With r²SCAN, we obtain for GaOsP (Aea2) a density of 10.91 g/cm^3, an energy above the lowest-energy combination of other phases of 272 meV atom⁻¹ and an energy of cohesion of 4.94 eV per atom.
Calculations on ordered Zr2In0.5Ga0.5 (P4/mcc) with r²SCAN yield a real relative permittivity (n² − k²) at 633 nm of 0.79 and a dielectric loss factor ε″ at 633 nm wavelength of 16.
With PBEsol, we obtain for PbZrCaSrO6 (R3) a direction-averaged optical dielectric constant of 5.066, a polarization-averaged long-wavelength refractive index of 2.251 and a birefringence n_∥ − n_⊥ relative to the optic axis of -0.050.
With HSE06, we obtain for Gd2AsIBr (P3m1) a computed bandgap energy of 0.00 eV.